formula, symmetry, system, functional, remark, result
wurtzite AlN, P63mc, Hf on Al's site next to Hf on Al's site, r2SCAN, -, double donor level (2+/+) above Ev 3.02 eV; donor level (+/0) above Ev 3.85 eV; acceptor level (0/−) above Ev 4.48 eV; double acceptor level (−/2−) above Ev 5.06 eV
substitutional Ni on the Ti site at the TiSi(111)/Si(001) interface, -, sheet concentration of 1.12×10¹⁴ atoms/cm², HSE06, another sort of site lies lower; an idealized interface; the same calculation in r2SCAN failed its lab check, segregation energy from bulk TiSi -1.01 eV; change in the conduction-band Schottky barrier with dopant segregation (doped − undoped) 0.01 eV
orthorhombic TlAgS3, "Pnma, orthorhombic", -, r²SCAN+rVV10, -, electric field gradient Vzz at Tl 3.08 ×10²¹ V/m²; electric field gradient asymmetry η at the thallium nucleus 0.94; electric field gradient Vzz at Ag -20.2 ×10²¹ V/m²; electric field gradient asymmetry η at the silver nucleus 0.52
tetragonal Sr2Pt4Ge3P, "P-4m2, tetragonal", -, r2SCAN, -, computed band gap Eg 0.0 eV
HfNb2C3, P-3m1, -, isotropic Eliashberg theory in r²SCAN, -, "superconducting critical temperature Tc (isotropic Migdal–Eliashberg, r2SCAN) 7.1 K"
Ca2Pt4GeSb3, P-4m2, -, r2SCAN, -, number of electrons in occupied 5d states per Pt atom 9.2; EF-referenced center of mass of the occupied Pt 5d partial DOS -3.73 eV; number of electrons in occupied 4s states per Ge atom 1.6; EF-referenced center of mass of the occupied Ge 4s partial DOS -8.54 eV; number of electrons in occupied 4p states per Ge atom 2.9; EF-referenced center of mass of the occupied Ge 4p partial DOS -3.64 eV
rhombohedral LaCuO3, -, -, r²SCAN+U, -, "largest atom-resolved magnetic moment 0.79 μB; saturation magnetic polarisation Js 0.00 T; lowest energy among non-FM spin configurations, referenced to FM -184 meV per magnetic atom"
trigonal K2Zr(PO4)2, "P-3, trigonal", -, r2SCAN, -, electric field gradient Vzz at K -2.12 ×10²¹ V/m²; electric field gradient asymmetry η at the potassium nucleus 0.00; K NQCC (absolute value) 3.10 MHz; highest K NQR frequency 1.55 MHz; electric field gradient Vzz at Zr -0.28 ×10²¹ V/m²; electric field gradient asymmetry η at the zirconium nucleus 0.00
wolframite-type NiWO4, -, Ni(2p3/2) photoemission peak, r²SCAN+U, -, BE relative to the VBM 856.19 eV
cubic Cs4BiPa3O12, "Im-3m, cubic", -, r2SCAN, -, formation energy from the elements -2.8 eV per atom
orthorhombic ZrRhSi3, "Cmmm, orthorhombic", -, r2SCAN, -, ρ × λ (worst axis) 44.4 ×10⁻¹⁶ Ω m²
hexagonal Sr2Mg17, "P6_3/mmc, hexagonal", evaluated at temperature T = 600 K, r2SCAN, "metallic, and in good metals electrons carry most of the heat; the lattice part leaves out scattering by electrons, so may be too high", lattice contribution to the thermal conductivity parallel to a 1.0 W/mK; phonon thermal conductivity along b 1.0 W/mK; phonon thermal conductivity parallel to c 1.1 W/mK